DFT results

1. orthorhombic MgCd3O4 [Cmmm, orthorhombic], conduction electrons: r²SCAN + spin-orbit coupling (remark: The undoped crystal's own electrons and holes change the coefficient by 10 μV/K or more up to 10¹⁸ per cm³ at 600 K and up to 10¹⁹ at 900 K, and the second set's often at heavier doping and lower temperature too. Those values hang on the gap, and on giving electrons and holes the same relaxation time. r2SCAN usually makes a gap too narrow. HSE06 gives these bands a gap of 1.33 eV) highest power factor over relaxation time (300 K) 1.8 ×10¹⁰ W/(m K² s), highest power factor over relaxation time (600 K) 4.9 ×10¹⁰ W/(m K² s), highest power factor over relaxation time (900 K) 8.8 ×10¹⁰ W/(m K² s)
2. wurtz-kesterite Li2ZnSnS4, holes: HSE06 + spin-orbit coupling highest power factor over relaxation time (300 K) 10 ×10¹⁰ W/(m K² s), highest power factor over relaxation time (600 K) 26 ×10¹⁰ W/(m K² s), highest power factor over relaxation time (900 K) 37 ×10¹⁰ W/(m K² s)
3. orthorhombic Hf(SO4)2 [Pnma, orthorhombic], holes: r²SCAN + spin-orbit coupling (remark: The holes are so heavy that they may hop rather than move in bands, which the calculation assumes) highest power factor over relaxation time (300 K) 8.5 ×10¹⁰ W/(m K² s), highest power factor over relaxation time (600 K) 10 ×10¹⁰ W/(m K² s)
4. BaCaZnTe3 [Cmcm], electrons: r²SCAN + spin-orbit coupling highest power factor over relaxation time (with a coefficient of at least 100 microvolt per K, 300 K) 3.4 ×10¹⁰ W/(m K² s), highest power factor over relaxation time (with a coefficient of at least 100 microvolt per K, 600 K) 11 ×10¹⁰ W/(m K² s)